Simulation summary

crystal	space group	case	method	remark	ΔE_sub [eV]
HfSe3	P21/m	Mg substituting for Se (site 3 of 3), 1 in 24	rVV10	-	1.55
TaCoSi	Pnma	titanium incorporated on the tantalum sublattice, sublattice concentration 1/8	DFT-HSE06	-	-0.23
KTl₂Br₃	C2/m	chlorine incorporated on the bromine sublattice (site 2 of 2), sublattice concentration 1/15	DFT-HSE06	-	-0.21
InAl₅N₃P₃	P3m1	germanium incorporated on the phosphorus sublattice (next to 3 Al and 1 In), sublattice concentration 1/12	r2SCAN-L	doubtful: it includes the strain energy of another functional's geometry	1.87
Zn₆SSe₅	Pmm2	indium incorporated on the zinc sublattice (site 3 of 4), sublattice concentration 1/24	MACE-MPA-0 (machine-learned potential)	-	0.68
KYSiS₄	P2₁	barium incorporated on the yttrium sublattice, sublattice concentration 1/4	DFT-r2SCAN	-	2.33
ZrTaIr₂Si₂	P2₁/m	niobium incorporated on the tantalum sublattice, sublattice concentration 1/4	DFT-PBEsol	-	-0.18
Cu3Au-type MnPt₃	-	germanium incorporated on the manganese sublattice, sublattice concentration 1/8	MACE-MPA-0 (machine-learned potential)	-	0.60
BaSr₃O₄	Cmmm	yttrium incorporated on the barium sublattice, sublattice concentration 1/4	optB88-vdW	doubtful: it includes the strain energy of another functional's geometry	-0.85
D019 WCo₃	-	tin incorporated on the cobalt sublattice, sublattice concentration 1/18	PET-OMat-S (machine-learned potential)	-	1.90
YRuIn3	Pm-3m	Pt substituting for Ru, 1 in 6	MACE-MPA-0 (machine-learned potential)	-	-1.19
CrB-type ScSi	Cmcm	W substituting for Sc, 1 in 14	DFT-PBEsol	-	1.86
CsYZnTe₃	Cmcm	calcium incorporated on the yttrium sublattice, sublattice concentration 1/6	DFT-r2SCAN	-	1.22
FeGa₅	I4/mcm	aluminum incorporated on the iron sublattice, sublattice concentration 1/8	r2SCAN+rVV10	doubtful: it includes the strain energy of another functional's geometry	0.90
Ga₂S₂Te	I4₁md	rhodium incorporated on the gallium sublattice, sublattice concentration 1/16	DFT (LDA)	doubtful: it includes the strain energy of another functional's geometry	2.09
Nb₃WV₂C₆	Pm	zirconium incorporated on the niobium sublattice (site 3 of 3), sublattice concentration 1/6	DFT-PBEsol	-	-0.61